DFT results

strontium tellurate (P2/c, #13); GGA-PBEsol; conventional cell volume: 174.3 Å³; number of formula units Z: 2; volume per atom: 14.53 Å³
Cu4SBr3 (Pmn21); r²SCAN; conventional cell volume (16 atoms): 342.9 Å³
Ti3Sn (Pm-3m, #221); HSE; conventional cell volume (Z = 1): 71.01 Å³
Sr2PtZn3 (R-3m, #166); r2SCAN+SOC; conventional cell volume (hexagonal axes): 378.4 Å³; number of atoms in the cell: 18
CaCd2ZnO4 (Imma, #74); r²SCAN; conventional cell volume (Z = 4): 396.1 Å³; volume per atom: 12.38 Å³
CdIn2SnO6 (R3); HSE; conventional cell volume (hexagonal axes, Z = 3): 380.1 Å³; volume per atom: 12.67 Å³
Ga2SeS (P-6m2, #187); LDA; conventional cell volume: 179.9 Å³; number of formula units Z: 2
chalcopyrite copper gallium telluride (I-42d, #122); r2SCAN+rVV10; conventional cell volume (Z = 4): 430.4 Å³
BiAlO3 (P4mm, #99); PBE+D3(BJ); conventional cell volume (5 atoms): 59.03 Å³
Fe9Ir3B4 (Pm); r²SCAN; conventional cell volume: 169.4 Å³; number of formula units Z: 1
La2Rh4Zn3 (R-3m, #166); r²SCAN; conventional cell volume (hexagonal axes, Z = 6): 978.5 Å³
Cs2O (R-3m); HSE; conventional cell volume (hexagonal axes, 18 atoms): 678.4 Å³; volume per atom: 37.69 Å³
CsRbGeBr2Cl2 (I4mm); HISS; conventional cell volume: 510.4 Å³; number of atoms in the cell: 14; volume per atom: 36.46 Å³
Mg2Pb (Fm-3m); r²SCAN; conventional cell volume: 318.4 Å³; number of atoms in the cell: 12
ThSbS (P4/nmm, #129); r2SCAN+SOC; conventional cell volume (6 atoms): 151.4 Å³; volume per atom: 25.23 Å³
UAl3C3 (P6_3/mmc, #194); r2SCAN+rVV10; conventional cell volume (14 atoms): 174.3 Å³; volume per atom: 12.45 Å³